{"formula": "MnGe13Si17P", "sg": "No. 6", "xc": "r2SCAN", "Néel temperature T_N [K]": 93, "mean-field critical temperature [K]": 380, "Weiss temperature θ_W [K]": -354, "total magnon bandwidth W_mag [meV]": 62, "max. magnon speed [km s⁻¹]": 36}
{"formula": "HfZrFe2", "sg": "No. 225", "xc": "r2SCAN", "Néel temperature T_N [K]": 321, "mean-field critical temperature [K]": 420, "Weiss temperature θ_W [K]": 212, "slowest magnon speed [km s⁻¹]": 41}
{"formula": "K2CdNiF6", "sg": "No. 225", "xc": "r2SCAN+U", "Néel temperature T_N [K]": 3.3, "mean-field critical temperature [K]": 8.1, "Weiss temperature θ_W [K]": -22, "total magnon bandwidth W_mag [meV]": 4.0, "max. magnon speed [km s⁻¹]": 2.5, "slowest magnon speed [km s⁻¹]": 0.57}
{"formula": "AgCoF4", "sg": "No. 14", "xc": "r2SCAN+U", "Néel temperature T_N [K]": 123, "mean-field critical temperature [K]": 200, "Weiss temperature θ_W [K]": -200, "total magnon bandwidth W_mag [meV]": 26, "max. magnon speed [km s⁻¹]": 10, "slowest magnon speed [km s⁻¹]": 4.9}
{"formula": "Ba2Fe2OSe2F2", "sg": "No. 139", "xc": "r2SCAN", "Néel temperature T_N [K]": 93, "mean-field critical temperature [K]": 267, "Weiss temperature θ_W [K]": -130, "total magnon bandwidth W_mag [meV]": 45, "max. magnon speed [km s⁻¹]": 15}
{"formula": "Ca2AlVO5", "sg": "No. 8", "xc": "r2SCAN+U", "Néel temperature T_N [K]": 73, "mean-field critical temperature [K]": 114, "Weiss temperature θ_W [K]": 1.1, "total magnon bandwidth W_mag [meV]": 37, "max. magnon speed [km s⁻¹]": 14, "slowest magnon speed [km s⁻¹]": 2.0}
{"formula": "TlPdRhF6", "sg": "P312", "xc": "r2SCAN", "Néel temperature T_N [K]": 3.6, "mean-field critical temperature [K]": 4.6, "Weiss temperature θ_W [K]": -0.83, "total magnon bandwidth W_mag [meV]": 1.4, "max. magnon speed [km s⁻¹]": 0.64, "slowest magnon speed [km s⁻¹]": 0.44}
{"formula": "AuSnF6", "sg": "No. 2", "xc": "r2SCAN+rVV10", "Néel temperature T_N [K]": 8.2, "mean-field critical temperature [K]": 14, "Weiss temperature θ_W [K]": -12, "total magnon bandwidth W_mag [meV]": 8.1, "max. magnon speed [km s⁻¹]": 5.3, "slowest magnon speed [km s⁻¹]": 1.0}